Computed values

Crystal & Symmetry & Theory & Shifted branch point energy EBP above the conduction band edge [eV] \\
\hline
GaAlN2 & P3m1 & derived from HSE06 and from an estimate of the branch point (r2SCAN+rVV10) & -1.572 \\